r2SCAN+rVV10 predicts that a cubic CsCl(100)/orthorhombic Pb2OClF(010) junction has a W_sep of 0.862 J m⁻², a d_min (film–substrate) of 3.18 Å and an interface dipole of 0.140 eV.
r2SCAN+rVV10 predicts that Imma BaPbO3(121) on R-3m KLuS2(10-14) has a W_sep of 1.21 J m⁻² and a d_min (film–substrate) of 1.65 Å.
r2SCAN+rVV10 gives a hexagonal Mg(0001)/B2 YAg(111) junction a W_sep of 1.67 J m⁻², a d_min (film–substrate) of 2.62 Å and a Φ(film) − Φ(substrate) of 0.449 eV.
r2SCAN+rVV10 predicts that a cubic FeCo(110)/orthorhombic BaTiO3(010) junction (remark: this method failed a lab check: work of separation) has a W_sep of 1.56 J m⁻².
r2SCAN+rVV10 gives Os(0001)/HfC(001) a W_sep of 3.40 J m⁻², an effective work of adhesion min(W_sep, 2γ_metal) of 3.40 J m⁻², a Young contact angle θ_Y of 93.8 degrees and an equilibrium interfacial distance d_0 of 2.23 Å.
r2SCAN+rVV10 gives P21/c Ba2Bi2O5(011) on Fm-3m ScN(100) a W_sep of 0.87 J m⁻², a d_min (film–substrate) of 2.08 Å and an interface dipole of -1.07 eV.
r2SCAN+rVV10 predicts that Pm-3n Nb3Ge(111) on Fm-3m Na2S(111) (remark: this method failed a lab check: work of separation) has a W_sep of 0.926 J m⁻².
r2SCAN+rVV10 gives a tetragonal CoPt(101)/hexagonal Ru(0001) junction a W_sep of 5.00 J m⁻², a d_min (film–substrate) of 2.63 Å and a Φ(film) − Φ(substrate) of -0.06 eV.